Simulation summary

Formula & Method & Result \\
\hline
cubic CaS(100) covered by SiO$_2$(110) [I$\bar{4}$2d] & r²SCAN+rVV10 with HSE06 band edges & VBO (SiO$_2$ − CaS) -3.10 eV; CBO (SiO$_2$ − CaS) 1.33 eV \\
trigonal Te(10$\bar{1}$0) covered by cubic ZnTe(110) & r²SCAN+rVV10 with HSE06 band edges & VBO (ZnTe − Te) -0.17 eV; CBO (ZnTe − Te) 1.45 eV \\
tetragonal CuInS$_2$(110) covered by monoclinic Cu$_2$SiSe$_3$(010) & r²SCAN+rVV10 with HSE06 band edges & VBO (Cu$_2$SiSe$_3$ − CuInS$_2$) 0.624 eV; CBO (Cu$_2$SiSe$_3$ − CuInS$_2$) 0.848 eV \\
cubic MnO(100) covered by cubic HfPdSn(100) & r²SCAN+rVV10 with HSE06 band edges & VBO (HfPdSn − MnO) 1.15 eV; CBO (HfPdSn − MnO) -1.28 eV \\
monoclinic Ga$_2$Se$_3$(010) covered by B3 BeTe(110) & r²SCAN+rVV10 with HSE06 band edges & VBO (BeTe − Ga$_2$Se$_3$) 1.03 eV; CBO (BeTe − Ga$_2$Se$_3$) 1.36 eV \\
tetragonal InGaAs$_2$(001) [zincblende (100)] covered by tetragonal InPS$_4$(100) & r²SCAN+rVV10 with HSE06 band edges & VBO (InPS$_4$ − InGaAs$_2$) -2.17 eV; CBO (InPS$_4$ − InGaAs$_2$) 0.73 eV \\
orthorhombic LaBO$_3$(101) covered by α-GaF$_3$(01$\bar{1}$2) & r²SCAN+rVV10 with HSE06 band edges & VBO (GaF$_3$ − LaBO$_3$) -4.14 eV; CBO (GaF$_3$ − LaBO$_3$) -3.11 eV \\
monoclinic Ba$_3$P$_{14}$(011) covered by tetragonal Bi$_2$O$_2$Se(112) & r²SCAN+rVV10 with HSE06 band edges & VBO (Bi$_2$O$_2$Se − Ba$_3$P$_{14}$) 0.10 eV \\
trigonal SrMg$_2$N$_2$(0001) covered by rhombohedral Bi$_2$GeTe$_4$(0001) & r²SCAN+rVV10 with HSE06 band edges & VBO (Bi$_2$GeTe$_4$ − SrMg$_2$N$_2$) -0.230 eV; CBO (Bi$_2$GeTe$_4$ − SrMg$_2$N$_2$) -2.83 eV \\
tetragonal AgAlS$_2$(101) covered by trigonal ZrS$_2$(0001), fit 2 & r²SCAN+rVV10 with HSE06 band edges & VBO (ZrS$_2$ − AgAlS$_2$) -0.705 eV; CBO (ZrS$_2$ − AgAlS$_2$) -2.23 eV \\
P-3m1 Cs2PtC2(10-10) on I-42d CuGaS2(101) & r²SCAN+rVV10 with HSE06 band edges & VBO (Cs$_2$PtC$_2$ − CuGaS$_2$) 1.81 eV; CBO (Cs$_2$PtC$_2$ − CuGaS$_2$) 1.14 eV \\
orthorhombic LaRhO$_3$(100) covered by cubic AlP(110) & r²SCAN+rVV10 with HSE06 band edges & VBO (AlP − LaRhO$_3$) 0.48 eV; CBO (AlP − LaRhO$_3$) 0.60 eV \\
orthorhombic Sr$_2$Sn(100) covered by foordite SnNb$_2$O$_6$(100) & r²SCAN+rVV10 with HSE06 band edges & VBO (SnNb$_2$O$_6$ − Sr$_2$Sn) -1.87 eV; CBO (SnNb$_2$O$_6$ − Sr$_2$Sn) 0.0802 eV \\
cubic BeSe(110) covered by trigonal HfS$_2$(0001), fit 2 & r²SCAN+rVV10 with HSE06 band edges & VBO (HfS$_2$ − BeSe) -0.331 eV; CBO (HfS$_2$ − BeSe) -1.82 eV \\
trigonal ThCu$_2$P$_2$(0001) covered by hexagonal GaS(0001) & r²SCAN+rVV10 with HSE06 band edges & VBO (GaS − ThCu$_2$P$_2$) -1.57 eV; CBO (GaS − ThCu$_2$P$_2$) 0.359 eV \\
TiO$_2$(110) [P4$_2$/mnm] covered by hexagonal CdS(10$\bar{1}$0) & r²SCAN+rVV10 with HSE06 band edges & VBO (CdS − TiO$_2$) 1.40 eV; CBO (CdS − TiO$_2$) 0.22 eV \\